monoclinic CuTi₂Te₄ (C2/m) by HSEsol+SOC -> volume 23.1 Å³ per atom
orthorhombic Ag₃In₂Sn (Cmcm) by r2SCAN -> interband ε2 (0.5 eV) 64, interband ε2 (0.75 eV) 49, interband ε2 (1 eV) 42, interband ε2 (1.25 eV) 39, interband ε2 (1.5 eV) 35, interband ε2 (2 eV) 19
monoclinic TaHf₂S₄Te₂ (Cm) by HSE06+D3(BJ) -> calculated band gap 0.00 eV
monoclinic Cu₂CdGeSTe₃ (Cm) by HSE06 -> shortest distance between two atoms 2.287 Å
monoclinic In₄Sn (C2/m) by r2SCAN -> electrons per atom (filled shells, In 5s) 1.3, band centre from the Fermi level (filled shells, In 5s) -4.48 eV, electrons per atom (filled shells, In 5p) 1.7, band centre from the Fermi level (filled shells, In 5p) -3.69 eV, electrons per atom (filled shells, Sn 5s) 1.6, band centre from the Fermi level (filled shells, Sn 5s) -6.50 eV
Ca2MgS3 (P-3m1) by HSE06 -> calculated band gap 3.51 eV
Nb3MoC4 (I4/mmm), on the lattice of Zr3MoC4 by PET-MAD-S 1.6 (machine-learned potential) -> shear modulus (Hill average) 125.5 GPa, Young's modulus (Hill average) 315.4 GPa, elastic constant C11 421.6 GPa, elastic constant C12 112.0 GPa, elastic constant C13 111.1 GPa, elastic constant C33 429.7 GPa
InSnSb (P3m1), -0.75% uniaxial strain along [0001] by WC (remark: doubtful) -> mean Fermi velocity 8.290 10⁵ m/s
MnV2Se2S2 (C2/m), at 600 K by r2SCAN -> cubic forces at classical thermal displacements percent of harmonic 24, four phonon percent of heat carrying phonons scattering 14, tunnelling percent of conductivity 13
LiGaSeS (Cc) by r2SCAN -> energy above hull 3 meV/atom, cohesive energy 3.60 eV/atom, density 3.61 g/cm³
MgCd2ZnTe4 (R3m) by AK13 -> calculated band gap 1.88 eV
Sr3Rh2O7 (I4/mmm) by r2SCAN -> spin polarisation of current -58 %